Simulation summary

Q: What does rev-vdW-DF2 give for 1T-TiSe2 (P-3m1, trigonal)?
A: The volume of the conventional unit cell (Z = 1) is 64.21 Å³ and the volume per atom is 21.40 Å³.

Q: What does BLYP give for rock salt ScSb (Fm-3m, cubic)?
A: The unit-cell volume (8 atoms) is 215.5 Å³.

Task: estimate the r2SCAN+rVV10 result for Li2SeCl6 (C2, monoclinic).
Answer: unit-cell volume (Z = 2) 393.7 Å³ and volume per atom 21.87 Å³

Q: What does r²SCAN give for Sc3ZrAl4 (Pmma, orthorhombic)?
A: The unit cell volume is 308.0 Å³ and the number of formula units Z is 2.

Task: estimate the PET-MAD-S 1.6 (machine-learned potential) result for Fr3Bi (P63/mmc).
Answer: conventional cell volume (Z = 2) 472.7 Å³ and volume per atom 59.09 Å³

Q: What does MACE-MPA-0 (machine-learned potential) give for Rb2SrSn2Te4 (C2/m, monoclinic)?
A: The volume of the conventional unit cell (Z = 2) is 724.3 Å³.

Q: What does r2SCAN+U+rVV10 give for MoBrCl2 (R-3c, rhombohedral)?
A: The conventional cell volume (hexagonal axes) is 1924 Å³ and the number of formula units Z is 18.

Task: estimate the rev-vdW-DF2 result for rock salt GeS (Fm-3m, cubic).
Answer: volume of the unit cell 158.3 Å³ and number of atoms in the cell 8

Task: estimate the r2SCAN+SOC result for In3Ga2N4As (R3m, rhombohedral).
Answer: volume of the conventional unit cell (hexagonal axes) 479.8 Å³ and number of formula units Z 3

Task: estimate the HSE06 result for IrNiPb4 (P4/mmm, tetragonal).
Answer: unit-cell volume (6 atoms) 141.3 Å³

Q: What does HSE06 give for BiTa3Se6 (P6_3/mcm, hexagonal)?
A: The volume of the unit cell (20 atoms) is 466.2 Å³.

Q: What does r²SCAN give for Ba3Sr3Ag2In (P-62m, hexagonal)?
A: The conventional cell volume is 371.2 Å³ and the number of atoms in the cell is 9.

Task: estimate the GGA-PBEsol result for ZnWO4 (P2/c, monoclinic).
Answer: conventional cell volume (Z = 2) 130.8 Å³

Task: estimate the rev-vdW-DF2 result for SiC (P-6m2).
Answer: unit cell volume (Z = 1) 18.26 Å³ and volume per atom 9.131 Å³

Q: What does GGA-PBE give for Ti3Fe5B2 (P4/mbm, tetragonal)?
A: The conventional cell volume (20 atoms) is 216.8 Å³.

Q: What does r2SCAN+D3(BJ) give for Zn3SeTe2 (P3m1, trigonal)?
A: The unit cell volume is 313.5 Å³ and the number of formula units Z is 2.

Q: What does r²SCAN give for MgCu2-type ScAl2?
A: The cell volume (24 atoms) is 430.8 Å³ and the volume per atom is 17.95 Å³.

Q: What does GGA-PBE give for Sc2VIr5B2 (P4/mbm, tetragonal)?
A: The cell volume is 272.8 Å³ and the number of atoms in the cell is 20.

Q: What does Stillinger-Weber (force field) give for HgZnSe2 (R3m)?
A: The volume of the unit cell (hexagonal axes) is 303.3 Å³, the number of formula units Z is 3 and the volume per atom is 25.27 Å³.

Task: estimate the HSE06 result for ScInS3 (I4_1/amd, tetragonal).
Answer: conventional cell volume (80 atoms) 1872 Å³

Q: What does r²SCAN give for CaPtZn2Si (Imm2, orthorhombic)?
A: The unit cell volume (10 atoms) is 178.1 Å³ and the volume per atom is 17.81 Å³.

Task: estimate the GGA-PBEsol result for La4RhAg2In (R-3m, rhombohedral).
Answer: volume of the unit cell (hexagonal axes) 619.9 Å³ and number of atoms in the cell 24

Q: What does r²SCAN give for Y2Ir3Rh (R-3m, rhombohedral)?
A: The volume of the unit cell (hexagonal axes) is 320.0 Å³ and the number of formula units Z is 3.

Q: What does MACE-MPA-0 (machine-learned potential) give for CrP (P6_3/mmc, hexagonal)?
A: The unit cell volume is 49.72 Å³ and the number of atoms in the cell is 4.

Task: estimate the r2SCAN+rVV10 result for Bi3GaSe6 (P3m1, trigonal).
Answer: conventional cell volume (Z = 2) 553.8 Å³

Q: What does GGA-PBEsol give for Cu2ZnSiS2Se2 (Fmm2, orthorhombic)?
A: The unit cell volume is 610.2 Å³ and the number of formula units Z is 4.

Task: estimate the r²SCAN result for CaIn (Pm-3m, cubic).
Answer: cell volume (Z = 1) 56.58 Å³ and volume per atom 28.29 Å³

Q: What does r²SCAN give for K2MgPuO6 (Fm-3m)?
A: The cell volume is 542.8 Å³ and the number of atoms in the cell is 40.

Task: estimate the r²SCAN result for GeSiO4 (P-6m2, hexagonal).
Answer: conventional cell volume (12 atoms) 224.4 Å³

Task: estimate the PET-MAD-S 1.6+D3(BJ) (machine-learned potential) result for Sb4S3SeTe2 (R3m, rhombohedral).
Answer: volume of the unit cell (hexagonal axes) 818.1 Å³ and number of formula units Z 3

Q: What does r2SCAN+D3(BJ) give for ScAl3N4 (R3m, rhombohedral)?
A: The cell volume (hexagonal axes) is 270.6 Å³, the number of formula units Z is 3 and the volume per atom is 11.28 Å³.

Task: estimate the r2SCAN+U result for TiSi2O6 (C2).
Answer: volume of the conventional unit cell (18 atoms) 257.6 Å³